HSE06 hybrid DFT gives BaAs2O6 (C2/c, monoclinic) a calculated Eg of 5.00 eV.
r2SCAN+rVV10 gives Rb3AsBr6 (P2_1/c, monoclinic) a density of states effective mass for electrons of 2.3 m0, a Nc at 300 K of 9e+19 per cm³, an energy of the next conduction band above the lowest one of 0.00 eV, a hole effective mass of 4.1 m0, a hole density-of-states effective mass of 4.7 m0 and a hole effective density of states (Nv) at 300 K of 2.6e+20 per cm³.
r2SCAN+rVV10 gives SnCd2As2 (P-3m1, trigonal) a ρ_calc of 6.80 g/cm^3, an E_hull (compound itself excluded from the hull) of 61 meV atom⁻¹, a cohesive energy (E_coh) of 2.54 eV/atom and a D(EF) of 0.04 per eV per atom.
SG4 predicts that SnNi (C2/m, monoclinic) has a density of states within about 0.2 eV of the Fermi energy of 0.348 states/eV per atom.
EAM (force field) predicts that CuPd2Pt3 (P-3m1, trigonal) (remark: without LO-TO splitting) has a top zone-centre optical mode of 231 cm-1.
r2SCAN meta-GGA predicts that AgGd5S8 (I-4, tetragonal) has a calculated Eg of 1.69 eV.
r2SCAN meta-GGA predicts that In2GeS4 (Pnma, orthorhombic) has a u_rms(In) along a at 298 K of 0.125 angstrom, a √⟨u_b²⟩ of In at 298 K of 0.101 angstrom, an rms thermal displacement of In atoms parallel to c at 298 K of 0.116 angstrom, a u_rms(Ge) along a at 298 K of 0.118 angstrom, a √⟨u_b²⟩ of Ge at 298 K of 0.126 angstrom and an rms thermal displacement of Ge atoms parallel to c at 298 K of 0.119 angstrom.
r2SCAN+SOC predicts that coccinite (HgI2) has a carrier concentration n = p in the undoped material at 600 K of 1.7e+14 per cm³ and a carrier concentration n = p in the undoped material at 900 K of 1.9e+16 per cm³.
PET-OMat-S (machine-learned potential) predicts that IrAl3 (P2/c) has a V/N of 14.8 Å3/atom.
DFT-LDA gives RhLaCa2Sr (P4/mmm, tetragonal) (in the SrCa2LaNi lattice) a density of states within about 0.2 eV of the Fermi energy of 0.829 states/eV per atom.
r2SCAN+rVV10 with HSE06 band edges gives a F-on-Se substitution in Sn2Zr3Se8 (C2/m, monoclinic) (4i site at (0.38, 0, 0.56), under the growth conditions most favorable for the defect) a defect formation energy with EF halfway between the VBM and CBM of 0.34 eV.
r2SCAN meta-GGA predicts that NaHfO(PO4) (C2/c) has a m*h,∥c of 0.31 m0.
HSE06 hybrid DFT predicts that CuF (I41/amd) has a calculated Eg of 2.60 eV.
r2SCAN meta-GGA gives Ir3NiSi2 (Pmc2_1, orthorhombic) a bulk resistivity times mean free path along the axis where the product is largest of 28.5 ×10⁻¹⁶ Ω m².
In experiments on LiF (Fm-3m), the band gap is 13.6 eV (direct). rVV10 gives LiF (I4/mmm, tetragonal) a calculated Eg of 6.71 eV.
PET-OMAD-S (machine-learned potential) gives Nb3Ta3CN2 (P3m1, trigonal) an elastic stiffness c44 of 74.10 GPa, a νH of 0.329, a polycrystalline P-wave velocity of 5.474 km s⁻¹, a polycrystalline shear wave velocity of 2.764 km s⁻¹ and a Debye temperature ΘD from the average sound velocity of 388.6 K.